Computed values

formula	space group	theory	volume-normalised absorption cross-section of a small spherical particle in water over 400–700 nm [μm²/μm³]	volume-normalised absorption cross-section of a small spherical particle in water over 700–1350 nm [μm²/μm³]
YPtAu	Cmcm, No. 63	DFT-r2SCAN	15	7.5
Ba2Au3Ga4Si	P-4m2	DFT-r2SCAN	19	4.9
Nb$_3$Mo$_4$	R$\bar{3}$, No. 148	DFT-r2SCAN	11	3.7
Pt$_6$AuZn$_5$	Immm, No. 71	DFT-r2SCAN	19	5.6
Zr3Be2B4	C2/m	DFT-r2SCAN	16	9.0
ScRuCuIn	Pmmm, No. 47	DFT-r2SCAN	14	7.2
Hf$_4$CTe$_5$	C2/m, No. 12	DFT-r2SCAN	13	7.3
ScPdCuSi$_2$	I$\bar{4}$m2, No. 119	DFT-r2SCAN	18	7.1